Simulation summary

According to PBEsol+DMFT, RhSn2 (space group I4/mcm, tetragonal) (+1% biaxial strain in the (001) plane) has a Sommerfeld constant of 2.847 mJ/(mol K²). According to PBEsol+DMFT, TiN (space group P6_3/mmc, hexagonal) has a Sommerfeld constant of 2.296 mJ/(mol K²). As measured, TiN (B1, Fm-3m) has a Sommerfeld coefficient of 3.3 mJ/(mol K²) (low-temperature specific heat). According to PBEsol+DMFT, VW2CN2 (space group Amm2, orthorhombic) has a Sommerfeld constant of 5.862 mJ/(mol K²). At the r2SCAN level, Sr2Pd4GaSb3 (space group P-4m2, tetragonal) shows a hull distance of 24 meV/atom, a crystal binding energy relative to isolated atoms of 3.87 eV/atom, a density of states at the Fermi level of 0.53 per eV per atom, a bare Sommerfeld coefficient of 12.5 mJ/(mol K²), a D_calc of 7.66 g/cm³ and a SOC-corrected formation energy of -0.821 eV/atom. According to r2SCAN, SrAgSn3 (space group Cmcm) has a hull distance of 54 meV/atom, a crystal binding energy relative to isolated atoms of 3.21 eV/atom, a density of states at the Fermi level of 0.30 per eV per atom, a bare Sommerfeld coefficient of 3.50 mJ/(mol K²), a D_calc of 6.47 g/cm³ and a SOC-corrected formation energy of -0.317 eV/atom. At the r2SCAN level, Hf8RhCu3 (space group P4/mmm, tetragonal) shows a hull distance of 3 meV/atom, a crystal binding energy relative to isolated atoms of 5.94 eV/atom, a density of states at the Fermi level of 0.46 per eV per atom, a bare Sommerfeld coefficient of 12.8 mJ/(mol K²), a D_calc of 12.81 g/cm³ and a SOC-corrected formation energy of -0.276 eV/atom. According to r2SCAN, Mn4Co5Ga (space group P4/mmm, tetragonal) has a hull distance of 60 meV/atom, a crystal binding energy relative to isolated atoms of 4.08 eV/atom, a density of states at the Fermi level of 0.63 per eV per atom, a bare Sommerfeld coefficient of 14.9 mJ/(mol K²) and a D_calc of 8.37 g/cm³. At the r2SCAN level, BaSr6Mg2 (space group P4/mmm) shows a hull distance of 87 meV/atom, a crystal binding energy relative to isolated atoms of 1.76 eV/atom, a density of states at the Fermi level of 0.93 per eV per atom, a bare Sommerfeld coefficient of 19.80 mJ/(mol K²) and a D_calc of 2.55 g/cm³. At the r2SCAN level, Tm3Pd4Ge4 (space group Immm) shows a hull distance of 0.0 meV/atom, a density of states at the Fermi level of 0.55 per eV per atom, a bare Sommerfeld coefficient of 14.3 mJ/(mol K²) and a D_calc of 10.19 g/cm³. At the r2SCAN+U level, MnInGaF6 (space group P312, trigonal) shows a phonon contribution to the entropy (T = 50 K) of 44.1 J/(mol K), a phonon contribution to the entropy (T = 100 K) of 100.8 J/(mol K), a phonon contribution to the entropy (T = 200 K) of 198.0 J/(mol K), a phonon contribution to the entropy (T = 298 K) of 270.9 J/(mol K), a phonon contribution to the entropy (T = 600 K) of 415.8 J/(mol K) and a phonon contribution to the entropy (T = 1000 K) of 527.4 J/(mol K). According to r2SCAN, Fe3Ir (space group Fm-3m, cubic) has a hull distance of 7 meV/atom, a crystal binding energy relative to isolated atoms of 5.44 eV/atom, a density of states at the Fermi level of 0.28 per eV per atom, a bare Sommerfeld coefficient of 2.68 mJ/(mol K²), a D_calc of 11.74 g/cm³ and a SOC-corrected formation energy of -0.157 eV/atom. According to r2SCAN, YSc3S4 (space group Pm-3m, cubic) has a directionally averaged linear coefficient of thermal expansion (CTE) at room temperature of 12.73 ppm/K, a Grüneisen γ(300 K) of 1.937, a constant-pressure heat capacity (Cp) at room temperature of 187.92 J/(mol K) and an entropy at 298.15 K of 225.52 J/(mol K). According to r2SCAN+rVV10, amorphous Sn70Mg30 oxide (remark: a learned potential made the glass) has a vibrational contribution to the entropy at room temperature of 2.27 k_B per atom and a ZPVE of 69.4 meV/atom. According to r2SCAN+rVV10, Tl3CrNp2Te6 (space group C2/m, monoclinic) has a hull distance of 48 meV/atom, a crystal binding energy relative to isolated atoms of 3.75 eV/atom, a density of states at the Fermi level of 0.09 per eV per atom, a bare Sommerfeld coefficient of 2.5 mJ/(mol K²), a D_calc of 7.92 g/cm³ and a SOC-corrected formation energy of -0.708 eV/atom. At the r2SCAN level, Mn6RhPt (space group P4/mmm) shows a hull distance of 14 meV/atom, a crystal binding energy relative to isolated atoms of 4.20 eV/atom, a density of states at the Fermi level of 0.38 per eV per atom, a bare Sommerfeld coefficient of 7.28 mJ/(mol K²), a D_calc of 9.18 g/cm³ and a SOC-corrected formation energy of -0.388 eV/atom. According to r2SCAN, PbGe3O8 (space group Cmmm, orthorhombic) has a lowest Γ-point phonon frequency excluding acoustic modes (imaginary reported as negative) of 102.1 cm⁻¹, a directionally averaged linear coefficient of thermal expansion (CTE) at room temperature of 5.453 ppm/K, a Grüneisen γ(300 K) of 1.198, a constant-pressure heat capacity (Cp) at room temperature of 217.2 J/(mol K) and an entropy at 298.15 K of 195.2 J/(mol K). According to r2SCAN, Ti5FeIr6 (space group Immm, orthorhombic) has a hull distance of 0.0 meV/atom, a crystal binding energy relative to isolated atoms of 6.77 eV/atom, a density of states at the Fermi level of 0.45 per eV per atom, a bare Sommerfeld coefficient of 12.8 mJ/(mol K²), a D_calc of 13.71 g/cm³ and a SOC-corrected formation energy of -0.856 eV/atom. According to PBEsol+DMFT, PdSi (space group F-43m, cubic) has a Sommerfeld constant of 2.042 mJ/(mol K²). According to r2SCAN, MnAgAu (space group I4mm, tetragonal) has a hull distance of 64 meV/atom, a crystal binding energy relative to isolated atoms of 3.34 eV/atom, a density of states at the Fermi level of 0.34 per eV per atom, a bare Sommerfeld coefficient of 2.37 mJ/(mol K²), a D_calc of 11.91 g/cm³ and a SOC-corrected formation energy of -0.174 eV/atom. At the r2SCAN level, LaFe5Al7 (space group Imm2) shows a hull distance of 19 meV/atom, a crystal binding energy relative to isolated atoms of 4.33 eV/atom, a density of states at the Fermi level of 0.51 per eV per atom, a bare Sommerfeld coefficient of 15.5 mJ/(mol K²) and a D_calc of 5.11 g/cm³. At the r2SCAN level, UNpZr2N4 (space group P2/m, monoclinic) shows a hull distance of 0.0 meV/atom, a crystal binding energy relative to isolated atoms of 6.84 eV/atom, a density of states at the Fermi level of 0.42 per eV per atom, a bare Sommerfeld coefficient of 8.00 mJ/(mol K²), a D_calc of 11.09 g/cm³ and a SOC-corrected formation energy of -1.800 eV/atom. At the PBEsol+DMFT level, VCr2Rh9 (space group P-3m1, trigonal) shows a Sommerfeld constant of 84.42 mJ/(mol K²). At the r2SCAN level, Ni2InTe (space group Pbcm, orthorhombic) shows a hull distance of 56 meV/atom, a crystal binding energy relative to isolated atoms of 3.68 eV/atom, a density of states at the Fermi level of 0.60 per eV per atom, a bare Sommerfeld coefficient of 5.72 mJ/(mol K²), a D_calc of 8.58 g/cm³ and a SOC-corrected formation energy of -0.179 eV/atom. According to PET-OMAD-S (machine-learned potential), NbMo2 (space group Fmmm, orthorhombic) has a lowest Γ-point phonon frequency excluding acoustic modes (imaginary reported as negative) of 142.3 cm⁻¹, a directionally averaged linear coefficient of thermal expansion (CTE) at room temperature of 5.290 ppm/K, a Grüneisen γ(300 K) of 1.455, a constant-pressure heat capacity (Cp) at room temperature of 70.38 J/(mol K) and an entropy at 298.15 K of 88.38 J/(mol K).